Calculated properties

Compound  Space group  Method  Result
tetragonal In₂NP  P4̄m2  PET-OMAD-S (machine-learned potential)  min. optical phonon freq. at Γ (imag. as negative) 89.87 cm⁻¹; direction-averaged CLTE at 300 K 5.212 ppm/K; mode-averaged Grüneisen parameter at T = 300 K 0.799; constant-pressure heat capacity at 300 K 86.04 J/(mol K); 298.15 K entropy 111.72 J/(mol K)
Ba2HfS4  I4/mmm  r²SCAN+rVV10, harmonic  ω_upper/ω_lower of the lowest phonon gap (r2SCAN, 1 if none) 1.17; zero-point energy (ZPE) calculated with r2SCAN 29.2 meV per atom; vib. entropy (298 K, r2SCAN) 266.0 J/(mol K); r²SCAN-calculated harmonic lattice heat capacity Cv at 298 K 163.8 J/(mol K)